Simulation summary

Task: estimate the DFT-HSE06 result for Ba<sub>3</sub>Mn<sub>2</sub>O<sub>6</sub>Sr [C2] (on the lattice of Ba3SrCu2O6).
Answer: computed band gap 0.00 eV

Task: estimate the DFT-r2SCAN result for CrSiZr [P4/nmm].
Answer: wavelength (dip in reflectance) 430 nm and reflectance (dip in reflectance) 42 %

Task: estimate the DFT-PBEsol result for CsScSe<sub>2</sub> [R3m].
Answer: lowest optical phonon at the zone centre (negative if imaginary) 62.11 cm⁻¹

Q: What does r2SCAN+rVV10 give for Cu<sub>5</sub>Sb<sub>3</sub>Th [P6<sub>3</sub>/mmc]?
A: The volume is 20.1 Å³ per atom.

Task: estimate the r2SCAN+U result for LaMnO<sub>4</sub> [I4<sub>1</sub>/amd] (at 300 K).
Answer: frequency below which heat is carried (50%) 61 cm-1 and frequency below which heat is carried (90%) 157 cm-1

Task: estimate the r2SCAN+rVV10 result for PS<sub>2</sub>Te<sub>3</sub>Y<sub>6</sub> [C2/m].
Answer: field gradient Vzz (P) -0.10 ×10²¹ V/m², field gradient's asymmetry (P) 0.30, field gradient Vzz (S) -0.43 ×10²¹ V/m², field gradient's asymmetry (S) 0.04, quadrupole coupling size (S) 0.717 MHz and highest NQR line (S) 0.358 MHz

Task: estimate the DFT-r2SCAN result for Au<sub>2</sub>Ba<sub>5</sub>OPt [Cmc2<sub>1</sub>].
Answer: field gradient Vzz (O) -1.06 ×10²¹ V/m², field gradient's asymmetry (O) 0.56, quadrupole coupling size (O) 0.657 MHz and highest NQR line (O) 0.187 MHz

Q: What does r2SCAN with HSE06 band edges give for a Hf<sub>2</sub>Si contact to InGaAs<sub>2</sub>(001) (remark: this method failed its lab check)?
A: The electron barrier is -0.31 eV and the hole barrier is 0.83 eV.

Task: estimate the DFT-r2SCAN result for AlCo<sub>2</sub>Si [Fm-3m] (+0.8% biaxial strain in the (110) plane).
Answer: net magnetic moment 0.31 μB per atom

Q: What does r2SCAN+rVV10 give for Y2CoC [Immm]?
A: The plasma frequency is 2.61 eV, the rms Fermi velocity is 2.97 ×10⁵ m/s, the resistivity times mean free path is 23.4 ×10⁻¹⁶ Ω m², the lowest plasma frequency is 1.14 eV, the highest plasma frequency is 3.96 eV and the resistivity times mean free path along best axis is 10.7 ×10⁻¹⁶ Ω m².

Task: estimate the MACE-MPA-0 (machine-learned potential) result for Ir<sub>2</sub>NiTa [I-4m2].
Answer: bulk modulus 306 GPa

Task: estimate the DFT-r2SCAN result for AsPt<sub>8</sub>Y<sub>2</sub> [Amm2].
Answer: shear modulus 53.5 GPa, Young's modulus 145 GPa, Poisson ratio 0.36, density 14.9 g/cm³, hydrostatic bulk modulus 166 GPa and universal anisotropy index 0.36